Calculated properties

Calculations on Ba2PdPt2 (Immm) with DFT-r2SCAN yield an orbital-resolved DOS at E_F for Ba 5d (eV⁻¹ per Ba atom) of 0.15, an orbital-resolved DOS at E_F for Pd 4d (eV⁻¹ per Pd atom) of 0.37 and an orbital-resolved DOS at E_F for Pt 5d (eV⁻¹ per Pt atom) of 0.24.

Calculations on Ru2MnW (Fm-3m, No. 225) with DFT-r2SCAN yield an orbital-resolved DOS at E_F for W 5d (eV⁻¹ per W atom) of 0.18, an orbital-resolved DOS at E_F for Mn 3d (eV⁻¹ per Mn atom) of 0.15 and an orbital-resolved DOS at E_F for Ru 4d (eV⁻¹ per Ru atom) of 0.22.

With r²SCAN+rVV10, we obtain for Fr2LiYbI6 (Fm-3m) an orbital-resolved DOS at E_F for Yb 5d (eV⁻¹ per Yb atom) of 0.008, an orbital-resolved DOS at E_F for Yb 4f (eV⁻¹ per Yb atom) of 2.40 and an orbital-resolved DOS at E_F for I 5p (eV⁻¹ per I atom) of 0.69.

Calculations on Zn4AuPd5 (P4/mmm, No. 123) with DFT-r2SCAN yield an orbital-resolved DOS at E_F for Pd 4d (eV⁻¹ per Pd atom) of 0.13, an orbital-resolved DOS at E_F for Au 5d (eV⁻¹ per Au atom) of 0.12 and an orbital-resolved DOS at E_F for Zn 3d (eV⁻¹ per Zn atom) of 0.006.

With DFT-r2SCAN, we obtain for AuPd6Mg2 (P4_2/mnm, No. 136) an orbital-resolved DOS at E_F for Pd 4d (eV⁻¹ per Pd atom) of 0.50 and an orbital-resolved DOS at E_F for Au 5d (eV⁻¹ per Au atom) of 0.078.

With r²SCAN+rVV10, we obtain for TlSb (C2/m, No. 12) an orbital-resolved DOS at E_F for Tl 6s (eV⁻¹ per Tl atom) of 0.049, an orbital-resolved DOS at E_F for Tl 6p (eV⁻¹ per Tl atom) of 0.18, an orbital-resolved DOS at E_F for Sb 5s (eV⁻¹ per Sb atom) of 0.027 and an orbital-resolved DOS at E_F for Sb 5p (eV⁻¹ per Sb atom) of 0.32.

With DFT-r2SCAN, we obtain for InY3 (Pm-3m, No. 221) an orbital-resolved DOS at E_F for Y 4d (eV⁻¹ per Y atom) of 0.75, an orbital-resolved DOS at E_F for In 5s (eV⁻¹ per In atom) of 0.005 and an orbital-resolved DOS at E_F for In 5p (eV⁻¹ per In atom) of 0.18.

Calculations on Sc2SbTe (P4/mmm, No. 123) with r²SCAN+rVV10 yield an orbital-resolved DOS at E_F for Sc 3d (eV⁻¹ per Sc atom) of 0.80, an orbital-resolved DOS at E_F for Sb 5s (eV⁻¹ per Sb atom) of 0.003, an orbital-resolved DOS at E_F for Sb 5p (eV⁻¹ per Sb atom) of 0.077, an orbital-resolved DOS at E_F for Te 5s (eV⁻¹ per Te atom) of 0.005 and an orbital-resolved DOS at E_F for Te 5p (eV⁻¹ per Te atom) of 0.055.

With DFT-r2SCAN, we obtain for Ir2RhYB (P4/mmm, No. 123) an orbital-resolved DOS at E_F for Y 4d (eV⁻¹ per Y atom) of 0.043, an orbital-resolved DOS at E_F for Rh 4d (eV⁻¹ per Rh atom) of 1.05, an orbital-resolved DOS at E_F for Ir 5d (eV⁻¹ per Ir atom) of 0.83 and an orbital-resolved DOS at E_F for B 2p (eV⁻¹ per B atom) of 0.023.

With DFT-r2SCAN, we obtain for Al3GaCa2 (R-3m, No. 166) an orbital-resolved DOS at E_F for Ca 3d (eV⁻¹ per Ca atom) of 0.37, an orbital-resolved DOS at E_F for Ga 4s (eV⁻¹ per Ga atom) of 0.051, an orbital-resolved DOS at E_F for Ga 4p (eV⁻¹ per Ga atom) of 0.34 and an orbital-resolved DOS at E_F for Al 3p (eV⁻¹ per Al atom) of 0.32.

With DFT-r2SCAN, we obtain for Ba2Ru3O9 (I23) an orbital-resolved DOS at E_F for Ba 5d (eV⁻¹ per Ba atom) of 0.014, an orbital-resolved DOS at E_F for Ru 4d (eV⁻¹ per Ru atom) of 0.35 and an orbital-resolved DOS at E_F for O 2p (eV⁻¹ per O atom) of 0.067.

With DFT-r2SCAN, we obtain for Au4Nb (I4/mmm, No. 139) an orbital-resolved DOS at E_F for Nb 4d (eV⁻¹ per Nb atom) of 1.20 and an orbital-resolved DOS at E_F for Au 5d (eV⁻¹ per Au atom) of 0.12.

With DFT-r2SCAN, we obtain for NiSrSi (P2_13, No. 198) an orbital-resolved DOS at E_F for Sr 4d (eV⁻¹ per Sr atom) of 0.16, an orbital-resolved DOS at E_F for Ni 3d (eV⁻¹ per Ni atom) of 0.16 and an orbital-resolved DOS at E_F for Si 3p (eV⁻¹ per Si atom) of 0.21.

Calculations on GaMn2S4 (Fd-3m, No. 227) with DFT-r2SCAN yield an orbital-resolved DOS at E_F for Mn 3d (eV⁻¹ per Mn atom) of 0.35, an orbital-resolved DOS at E_F for Ga 4s (eV⁻¹ per Ga atom) of 0.019, an orbital-resolved DOS at E_F for Ga 4p (eV⁻¹ per Ga atom) of 0.017 and an orbital-resolved DOS at E_F for S 3p (eV⁻¹ per S atom) of 0.37.

Calculations on AuAgZr6 (Pm-3, No. 200) with DFT-r2SCAN yield an orbital-resolved DOS at E_F for Zr 4d (eV⁻¹ per Zr atom) of 1.29, an orbital-resolved DOS at E_F for Ag 4d (eV⁻¹ per Ag atom) of 0.12 and an orbital-resolved DOS at E_F for Au 5d (eV⁻¹ per Au atom) of 0.14.

Calculations on Cu4Pt (I4/m, No. 87) with DFT-r2SCAN yield an orbital-resolved DOS at E_F for Pt 5d (eV⁻¹ per Pt atom) of 0.30 and an orbital-resolved DOS at E_F for Cu 3d (eV⁻¹ per Cu atom) of 0.12.